Formula	Functional	Remark	Result
ZnSnP2(100)/InVO4(011) junction	r2SCAN+rVV10	-	work per unit area to separate the interface into two free surfaces 1.09 J/m^2; shortest interatomic distance across the interface 1.96 Å; interface dipole barrier -0.81 eV
CdSiAs2(110)/hexagonal CdS(10-10) junction	r2SCAN+rVV10	-	work per unit area to separate the interface into two free surfaces 0.540 J/m^2; shortest interatomic distance across the interface 2.31 Å; interface dipole barrier -0.220 eV
Na(110)/calcium hexaboride-structured LaB6(111) interface	r2SCAN+rVV10	-	reversible work per unit area to separate the interface into two free surfaces 0.84 J/m^2; min(W_sep, 2γ_metal) 0.53 J/m^2; angle of contact 0 °; interfacial distance 2.33 Å
hexagonal CdS(10-10)/tetragonal PbTiO3(100) junction	r2SCAN+rVV10	-	work per unit area to separate the interface into two free surfaces 0.691 J/m^2; shortest interatomic distance across the interface 2.25 Å; interface dipole barrier 0.912 eV
Cr(110) on Sc-ended ScB2(11−21) (aluminium diboride structure)	r2SCAN+rVV10	-	reversible work per unit area to separate the interface into two free surfaces 2.76 J/m^2; min(W_sep, 2γ_metal) 2.76 J/m^2; angle of contact 97 °; interfacial distance 1.91 Å
BaAgSb(10-12)/Y2SiO5(20-1) junction	r2SCAN+rVV10	-	work per unit area to separate the interface into two free surfaces 1.06 J/m^2; shortest interatomic distance across the interface 2.56 Å; interface dipole barrier 0.80 eV
Pd2B(010)/RbHgF3(110) junction	r2SCAN+rVV10	this method failed a lab check: work of separation	work per unit area to separate the interface into two free surfaces 1.75 J/m^2
AuSn(10-11)/WSi2(001) junction	r2SCAN+rVV10	-	work per unit area to separate the interface into two free surfaces 2.15 J/m^2; shortest interatomic distance across the interface 2.51 Å; junction contact potential 0.02 eV
YOF(0001)/Ca4Sb2O(001) junction	r2SCAN+rVV10	-	work per unit area to separate the interface into two free surfaces 0.576 J/m^2; shortest interatomic distance across the interface 2.32 Å; interface dipole barrier -0.832 eV
Ba(110)/rhenium diboride-structured ReB2(10−10) interface	r2SCAN+rVV10	-	reversible work per unit area to separate the interface into two free surfaces 2.42 J/m^2; min(W_sep, 2γ_metal) 0.80 J/m^2; angle of contact 0 °; interfacial distance 2.49 Å
WN(10-10)/W2C(101) junction	r2SCAN+rVV10	-	work per unit area to separate the interface into two free surfaces 3.47 J/m^2; shortest interatomic distance across the interface 2.00 Å; junction contact potential 0.774 eV
I-4 ZnGa2Se4(100) on F-43m ZnSe(100)	r2SCAN+rVV10	-	work per unit area to separate the interface into two free surfaces 1.58 J/m^2; shortest interatomic distance across the interface 2.36 Å; interface dipole barrier -0.579 eV
Ga2Se3(010)/PbSe(110) junction	r2SCAN+rVV10	-	work per unit area to separate the interface into two free surfaces 0.63 J/m^2; shortest interatomic distance across the interface 2.42 Å; interface dipole barrier 0.92 eV
Ag(100)/LiCl(100) junction	r2SCAN+rVV10	this method failed a lab check: work of separation	work per unit area to separate the interface into two free surfaces 0.383 J/m^2
Cr2O3(0001)/Bi2Te3(0001) junction	r2SCAN+rVV10	-	work per unit area to separate the interface into two free surfaces 0.42 J/m^2; shortest interatomic distance across the interface 2.80 Å; interface dipole barrier -0.02 eV
LaOCl(001)/GaAs(110) junction, lattice match 2	r2SCAN+rVV10	-	work per unit area to separate the interface into two free surfaces 0.182 J/m^2; shortest interatomic distance across the interface 3.44 Å; interface dipole barrier 0.0663 eV
Cr(111)/ZrGeTe4(010) junction	r2SCAN+rVV10	this method failed a lab check: work of separation	work per unit area to separate the interface into two free surfaces 2.20 J/m^2
Tm(10-11)/LaCu2(10-11) junction	r2SCAN+rVV10	-	work per unit area to separate the interface into two free surfaces 2.26 J/m^2; shortest interatomic distance across the interface 2.62 Å; junction contact potential 0.185 eV
PbF4(001)/SiC(110) (F-43m) junction, lattice match 2	r2SCAN+rVV10	-	work per unit area to separate the interface into two free surfaces 3.57 J/m^2; shortest interatomic distance across the interface 1.44 Å; interface dipole barrier 2.91 eV
Zr2InN(0001)/NiSi(111) junction	r2SCAN+rVV10	-	work per unit area to separate the interface into two free surfaces 4.50 J/m^2; shortest interatomic distance across the interface 2.46 Å; junction contact potential 0.08 eV
LiNbO2(0001)/MgF2(100) junction	r2SCAN+rVV10	-	work per unit area to separate the interface into two free surfaces 0.36 J/m^2; shortest interatomic distance across the interface 1.93 Å; interface dipole barrier -1.13 eV
Pm-3m Pd3Sn(100) on Fm-3m Pb(100)	r2SCAN+rVV10	-	work per unit area to separate the interface into two free surfaces 2.64 J/m^2; shortest interatomic distance across the interface 2.74 Å; junction contact potential 1.06 eV
GeP2S6 bilayer	r2SCAN+rVV10	this method failed a lab check: work of separation	energy per unit area required to separate the layers 0.264 J/m^2
Ti5Si3(10-10)/GaSb(110) junction	r2SCAN+rVV10	this method failed a lab check: work of separation	work per unit area to separate the interface into two free surfaces 2.27 J/m^2